Calculations on the point defect I_Te in ordered Hg0.5Zn0.5S0.5Te0.5 (space group P6_3mc, hexagonal) (substitution level 1/8) with MACE-MPA-0+D3(BJ) (machine-learned potential) yield a substitution energy of -0.25 eV.

With DFT-r2SCAN, we obtain for the point defect Ag_Cu in HfCu2 (space group P6/mmm, hexagonal) (substitution level 1/24) a substitution energy of 0.53 eV.

With r²SCAN+rVV10, we obtain for the point defect Bi_Te in 1T-silicon ditelluride (substitution level 1/36) (remark: doubtful: it includes the strain energy of another functional's geometry) a substitution energy of 0.72 eV.

With GAM, we obtain for the point defect Ge_Sb in silver antimony ditelluride (AgSbTe2) (space group I4_1/amd, tetragonal) (substitution level 1/8) a substitution energy of 0.22 eV.

With DFT-r2SCAN, we obtain for the point defect Cr_Si in barium silicide (BaSi2) (space group P6/mmm, hexagonal) (substitution level 1/24) (remark: doubtful) a substitution energy of 0.04 eV.

Calculations on the point defect Pb_In (site 3 of 3) in NiIn6 (space group P4/mmm, tetragonal) (substitution level 1/24) with DFT-HSE06 (remark: doubtful: the cells may differ in a second way, such as a distortion that only some of them made, so their differences needn't come from the stated change) yield a substitution energy of 0.21 eV.

With DFT-r2SCAN, we obtain for the point defect N_O in AgZn2AlO4 (space group I-42m, tetragonal) (substitution level 1/20) a substitution energy of 4.31 eV.

With SCAN+rVV10, we obtain for the point defect Cs_K in KHO (space group P2_1/c, monoclinic) (substitution level 1/24) (remark: doubtful: it includes the strain energy of another functional's geometry) a substitution energy of 0.33 eV.